Computed values

r2SCAN meta-GGA predicts that Ti8Rh3Pd in P4/mmm has a L* value of 83, a CIELAB a* (+ red, − green) of -3, a CIE b* of 7 and a C*ab of 7.
HSE06 hybrid DFT predicts that RhNaCs2F6 in Fm-3m has a computed direct gap Eg,dir of 4.198 eV.
r2SCAN+rVV10 gives non-crystalline Nb2O5-BaO-TeO2 (19 mol% Nb2O5 and 10.7 mol% BaO, balance TeO2) (remark: a learned potential made the glass) a Cahill–Pohl κ_min at 300 K of 0.61 W/(m·K), a high-temperature k_min from the Cahill model of 0.64 W/(m·K), a longitudinal sound velocity of 3.44 km/s and a transverse acoustic velocity of 1.94 km/s.
r2SCAN meta-GGA gives Y3CuSi3 in C2/m a partial DOS of Y 4d states at EF per eV and Y atom of 0.47, a partial DOS of Cu 3d states at EF per eV and Cu atom of 0.062 and a partial DOS of Si 3p states at EF per eV and Si atom of 0.13.
r2SCAN+rVV10 shifted to the HSE06 gap predicts that VCsAt3 in P6_3/mmc has a direct-transition absorption onset at α = 1 × 10⁴ cm⁻¹ of 3.61 eV, a computed optical absorption onset relative to Eg of 0.16 eV, a direct-transition absorption onset at α = 10 × 10⁴ cm⁻¹ of 4.58 eV, a linear absorption coefficient (direct transitions, 589 nm) of 0.00 per μm and an ideal PCE at 0.5 μm absorber thickness (direct transitions only) of 0.9 %.
r2SCAN meta-GGA gives La2Ni4Ga5 in Fmmm a G-modulus of 50.5 GPa, an E-modulus of 131 GPa, a Poisson's ratio of 0.29, a crystallographic density Dx of 7.58 g/cc, a bulk modulus of 105 GPa and a Ranganathan–Ostoja-Starzewski anisotropy index of 0.33.
r2SCAN meta-GGA predicts that Al3V4Y2C3 in C2/c has a 4d orbital population per Y atom (occupied states) of 2.2, a 3d orbital population per V atom (occupied states) of 3.8, an occupied V 3d band center relative to the Fermi level of -2.32 eV, a 3p orbital population per Al atom (occupied states) of 2.4, an occupied Al 3p band center relative to the Fermi level of -2.95 eV and a 2p orbital population per C atom (occupied states) of 3.3.
r2SCAN meta-GGA predicts that CeRhIrGe2 in P4/nmm has an average Ce Bader charge of 1.62 e, an average Rh Bader charge of -0.64 e, an average Ir Bader charge of -1.35 e and an average Ge Bader charge of 0.19 e.